DFT (r2SCAN) gives RuIrCu intermetallic [P4/nmm, No. 129] a mean atoms-in-molecules (AIM) basin volume for Ru of 13.2 Å^3, a mean atoms-in-molecules (AIM) basin volume for Ir of 15.4 Å^3 and a mean atoms-in-molecules (AIM) basin volume for Cu of 10.9 Å^3.
r2SCAN+rVV10 gives Ca2SnBr6 (calcium tin bromide) [P-31m, No. 162] a mean atoms-in-molecules (AIM) basin volume for Ca of 13.8 Å^3, a mean atoms-in-molecules (AIM) basin volume for Sn of 23.6 Å^3 and a mean atoms-in-molecules (AIM) basin volume for Br of 40.2 Å^3.